## wurtzite AlN [P63mc], Fe on Al's site
r2SCAN, against HSE06's band edges results
depth of the donor charge transition level from the CBM: 4.61 eV
acceptor ionization energy: 3.74 eV
energy separation between the deepest defect level and the nearest band edge: 1.86 eV
photon energy ħω_max at the maximum of the defect emission band: 3.12 eV
classical energy barrier to non-radiative capture at the defect: 3.91 eV

## Ti2Ge3Si [C2221], dilute P solute
DFT-r2SCAN results
remark: it replaces Si; with a chemical potential of -0.27 eV for the replaced atom
solution enthalpy referenced to the pure solute element: -0.71 eV

## F₇LaPt [P2₁/c]
r2SCAN shifted to the HSE06 gap results
optical absorption edge at 1 μm⁻¹ (direct transitions only): 4.94 eV
theoretical absorption edge offset above Eg: 0.14 eV
optical absorption edge at 10 μm⁻¹ (direct transitions only): 7.03 eV
α_dir(589 nm): 0.00 per μm
photovoltaic efficiency limit of a 0.5 μm film from direct optical transitions: 0.0 %

## LaMg₃PtRh₂Y₂ [Amm2]
DFT-r2SCAN results
mean atomic volume: 21.4 Å^3/atom

## CuP₃Si₂ [Cc], magnesium-on-copper substitution
r2SCAN with HSE06 band edges results
remark: further charges may be stable
(1+/0) level relative to the valence band maximum: 0.95 eV
donor ionization energy (1+/0): 0.03 eV

## AuLaS₃Sr [Cmcm], n-type conduction
HSE06 + spin-orbit coupling results
(S²σ/τ)_max at T = 300 K subject to abs(S) ≥ 100 μV/K: 6.2 ×10¹⁰ W/(m K² s)

## CeGeNi [P6₃/mmc]
DFT-r2SCAN results
electron occupation of the 4s subshell per germanium atom: 1.3
centre of gravity of the occupied Ge 4s states with respect to the top of the valence band: -8.57 eV
electron occupation of the 4p subshell per germanium atom: 3.0
centre of gravity of the occupied Ge 4p states with respect to the top of the valence band: -2.35 eV

## Ga₆In₈Sn [R3̄]
DFT-r2SCAN results
average net Bader charge per In atom: 0.11 e
average net Bader charge per Ga atom: -0.12 e
average net Bader charge per Sn atom: -0.19 e

## ordered LaNiAs₀.₅P₀.₅ [P6̄m2]
DFT-r2SCAN results
ab-plane electron-phonon resistivity at 300 K: 27.84 μΩ·cm
phonon resistivity ρph parallel to c at T = 300 K: 86.90 μΩ·cm
λep: 0.209
electronic mean free path ℓ at 300 K: 8.464 nm

## Bi₂GeSe₄ [R3̄m], pressure: 0.5 GPa
GFN1-xTB (tight binding) results
lowest zone-center optical phonon frequency (negative if imaginary): -184.4 cm^-1

## Ir₃Ni₃Zr₂ [Pmmm], copper-on-nickel substitution (next to 6 Ir, 2 Ni and 4 Zr), substitution level 1/12
vdW-DF3-opt2 results
density of states N(E) averaged over approximately EF ± 0.4 eV: 0.786 states/eV per atom

## ZrAuZn [Immm]
DFT-r2SCAN results
theoretical energy gap: 0.00 eV

## BMgY [Cmcm]
DFT-r2SCAN results
second-order elastic constant C44: 52.5 GPa
second-order elastic constant C55: 49.1 GPa
second-order elastic constant C66: 61.5 GPa

## HoInTe2 [R-3m]
r2SCAN+rVV10 results
shortest Ho–Te distance: 3.07 angstrom
shortest In–Te distance: 3.37 angstrom

## As₂BiP₃Y₆ [C2/m]
DFT-r2SCAN results
second-order elastic constant C44: 77.5 GPa
second-order elastic constant C55: 47.7 GPa
second-order elastic constant C66: 44.4 GPa
second-order elastic constant C15: 14.8 GPa
second-order elastic constant C25: -8.4 GPa
second-order elastic constant C35: -7.7 GPa

## AsZr₂ [Pnma]
DFT-r2SCAN results
N(EF): 0.72 per eV per atom